DFT results

orthorhombic Ca3Rh3Zn in Cmcm, #63 by r²SCAN -> ε_2^inter(3 eV) 11, ε_2^inter(5 eV) 4.2
Pr3Ag4Sn4 in Immm by r²SCAN -> ε_2^inter(0.5 eV) 35, ε_2^inter(0.75 eV) 20, ε_2^inter(1 eV) 16, ε_2^inter(1.25 eV) 19, ε_2^inter(1.5 eV) 24, ε_2^inter(2 eV) 18
tetragonal MgZr in P4/nmm, #129 by r²SCAN -> ε_2^inter(0.5 eV) 29, ε_2^inter(0.75 eV) 41, ε_2^inter(1 eV) 41, ε_2^inter(1.25 eV) 41, ε_2^inter(1.5 eV) 36, ε_2^inter(2 eV) 28
monoclinic N6Sc3YZr2 in C2/m, #12 by r²SCAN -> ε_2^inter(3 eV) 3.2, ε_2^inter(5 eV) 5.3
tetragonal Mg2Sc in I4/mmm, #139 by r²SCAN -> ε_2^inter(0.5 eV) 32, ε_2^inter(0.75 eV) 30, ε_2^inter(1 eV) 41, ε_2^inter(1.25 eV) 32, ε_2^inter(1.5 eV) 20, ε_2^inter(2 eV) 13
ZrTiNi2Cu2Al2 in P-4m2 by r²SCAN -> ε_2^inter(3 eV) 14, ε_2^inter(5 eV) 10
tetragonal PtTi2Zn in I4/mmm, #139 by r²SCAN -> ε_2^inter(3 eV) 13, ε_2^inter(5 eV) 8.9
trigonal InNi2Te3 in P-3m1, #164 by r2SCAN+rVV10 -> ε_2^inter(0.5 eV) 51, ε_2^inter(0.75 eV) 54, ε_2^inter(1 eV) 42, ε_2^inter(1.25 eV) 33, ε_2^inter(1.5 eV) 28, ε_2^inter(2 eV) 20
monoclinic NiPt2Te6 in C2/m, #12 by r2SCAN+rVV10 -> ε_2^inter(3 eV) 10, ε_2^inter(5 eV) 9.6
Y2H2S in P-3m1 by r²SCAN -> ε_2^inter(3 eV) 4.7, ε_2^inter(5 eV) 3.6
tetragonal AlPt12Sc3 in P4/mmm, #123 by r²SCAN -> ε_2^inter(3 eV) 24, ε_2^inter(5 eV) 8.7
trigonal ordered Sr0.5Ca0.5AuZn in P-3m1, #164 by r²SCAN -> ε_2^inter(0.5 eV) 56, ε_2^inter(0.75 eV) 29, ε_2^inter(1 eV) 13, ε_2^inter(1.25 eV) 11, ε_2^inter(1.5 eV) 16, ε_2^inter(2 eV) 12
monoclinic La2ScTe4Y in P2/m, #10 by r2SCAN+rVV10 -> ε_2^inter(3 eV) 2.8, ε_2^inter(5 eV) 9.4
tetragonal AuMn3Ti4 in P4/mmm, #123 by r²SCAN -> ε_2^inter(0.5 eV) 55, ε_2^inter(0.75 eV) 38, ε_2^inter(1 eV) 34, ε_2^inter(1.25 eV) 34, ε_2^inter(1.5 eV) 29, ε_2^inter(2 eV) 23
AuZn7 in Fm-3m by r²SCAN -> ε_2^inter(3 eV) 5.4, ε_2^inter(5 eV) 2.6
hexagonal Ag2Sr in P6/mmm, #191 by r²SCAN -> ε_2^inter(0.5 eV) 43, ε_2^inter(0.75 eV) 14, ε_2^inter(1 eV) 6.5, ε_2^inter(1.25 eV) 12, ε_2^inter(1.5 eV) 19, ε_2^inter(2 eV) 13
NbVGaC in P63mc by r²SCAN -> ε_2^inter(3 eV) 19, ε_2^inter(5 eV) 14
hexagonal Ag5Mg in P-62m, #189 by r²SCAN -> ε_2^inter(0.5 eV) 35, ε_2^inter(0.75 eV) 15, ε_2^inter(1 eV) 15, ε_2^inter(1.25 eV) 22, ε_2^inter(1.5 eV) 13, ε_2^inter(2 eV) 3.9
orthorhombic BNbW in Cmcm, #63 by r²SCAN -> ε_2^inter(3 eV) 19, ε_2^inter(5 eV) 18
Sr6AgIn5 in Cmmm by r²SCAN -> ε_2^inter(3 eV) 5.6, ε_2^inter(5 eV) 4.3
monoclinic Au4BaLa3 in Pm, #6 by r²SCAN -> ε_2^inter(3 eV) 6.3, ε_2^inter(5 eV) 6.8
orthorhombic Ni4TiZn3 in Pmma, #51 by r²SCAN -> ε_2^inter(0.5 eV) 63, ε_2^inter(0.75 eV) 68, ε_2^inter(1 eV) 40, ε_2^inter(1.25 eV) 27, ε_2^inter(1.5 eV) 24, ε_2^inter(2 eV) 24
orthorhombic AuCu2Pd5 in Immm, #71 by r²SCAN -> ε_2^inter(0.5 eV) 96, ε_2^inter(0.75 eV) 55, ε_2^inter(1 eV) 44, ε_2^inter(1.25 eV) 33, ε_2^inter(1.5 eV) 27, ε_2^inter(2 eV) 20
trigonal Ag4In3Sc2 in P-3m1, #164 by r²SCAN -> ε_2^inter(3 eV) 14, ε_2^inter(5 eV) 5.2